Calculated properties

According to DFT-PBEsol, Pt12In2AlGa (I4/mmm) has a unit cell volume of 488.8 Å³ and a number of atoms in the cell of 32. At the DFT-r2SCAN level, Ti2Si (I4/mcm) shows a unit cell volume of 185.0 Å³, a number of atoms in the cell of 12 and a volume per atom of 15.42 Å³. According to r2SCAN+U, R-phase BiFeO<sub>3</sub> has a unit cell volume (hexagonal axes, Z = 6) of 375.9 Å³. According to DFT-r2SCAN, Ca<sub>5</sub>Pt<sub>9</sub>Si<sub>4</sub> (R-3m) has a unit cell volume (hexagonal axes, 54 atoms) of 950.9 Å³. At the DFT-HSE06 level, Ga<sub>3</sub>O<sub>3</sub>(PO<sub>4</sub>) (R3m) shows a unit cell volume (hexagonal axes, 33 atoms) of 366.0 Å³. At the DFT-HSE06 level, Pt<sub>2</sub>Ag<sub>3</sub>Au<sub>3</sub> (Fmmm) shows a unit cell volume (Z = 4) of 538.8 Å³ and a volume per atom of 16.84 Å³. At the DFT-PBEsol level, TiRuTe (F-43m) shows a unit cell volume (Z = 4) of 224.5 Å³. According to RPBE, SnPbGe<sub>2</sub> (P-4m2) has a unit cell volume (4 atoms) of 130.2 Å³. According to MACE-MPA-0+D3(BJ) (machine-learned potential), KZn4P2As (P4/mmm) has a unit cell volume of 163.8 Å³ and a number of formula units Z of 1. At the r2SCAN+rVV10 level, B2 TiPt (Pm-3m) shows a unit cell volume (Z = 1) of 31.42 Å³. At the r2SCAN+rVV10 level, MgZnTe<sub>2</sub> (Pmn2<sub>1</sub>) shows a unit cell volume of 245.5 Å³ and a number of formula units Z of 2. At the DFT-HSE06 level, Magnéli phase W<sub>10</sub>O<sub>29</sub> shows a unit cell volume (78 atoms) of 1068 Å³ and a volume per atom of 13.69 Å³. According to rev-vdW-DF2, PbSnTeSe (Cm) has a unit cell volume of 493.4 Å³ and a number of atoms in the cell of 16. According to optB86b-vdW, Bi<sub>2</sub>ZnO<sub>4</sub> (Cmmm) has a unit cell volume (14 atoms) of 218.7 Å³. According to DFT-r2SCAN, CoNiAs (Amm2) has a unit cell volume (Z = 6) of 219.6 Å³. At the SCAN0 level, Hg2SiGeP4 (I-4) shows a unit cell volume of 338.7 Å³ and a number of atoms in the cell of 16. At the DFT-r2SCAN level, Lu<sub>2</sub>MnO<sub>2</sub>Se<sub>2</sub> (P-4m2) shows a unit cell volume (7 atoms) of 127.5 Å³. At the SG4 level, Sc<sub>6</sub>SiGe<sub>2</sub>Se<sub>3</sub> (C2/m) shows a unit cell volume (Z = 2) of 478.5 Å³ and a volume per atom of 19.94 Å³. According to DFT-r2SCAN, Th<sub>2</sub>PuO<sub>6</sub> (P-3m1) has a unit cell volume (Z = 1) of 127.4 Å³ and a volume per atom of 14.16 Å³. At the SevenNet-l3i5 (machine-learned potential) level, Zn4SSeTe2 (Cm) shows a unit cell volume of 408.8 Å³, a number of atoms in the cell of 16 and a volume per atom of 25.55 Å³. At the DFT-r2SCAN level, La<sub>2</sub>YMnS<sub>5</sub> (Cmc2<sub>1</sub>) shows a unit cell volume (Z = 4) of 815.8 Å³. According to DFT-r2SCAN, Mn<sub>2</sub>PtSn (F-43m) (remark: not the ground state) has a unit cell volume (16 atoms) of 266.0 Å³. At the DFT-r2SCAN level, Sn<sub>2</sub>Ge<sub>3</sub>Se<sub>5</sub> (Immm) shows a unit cell volume of 484.3 Å³ and a number of formula units Z of 2. At the MACE-MPA-0 (machine-learned potential) level, Ga6IrTeSe (P-6) shows a unit cell volume (9 atoms) of 180.5 Å³ and a volume per atom of 20.06 Å³.